{"compound": "SrV₂O₆", "space_group": "C2/m", "method": "r2SCAN+rVV10", "cell volume V (Z = 4) [Å³]": 494.3, "volume per atom [Å³]": 13.73}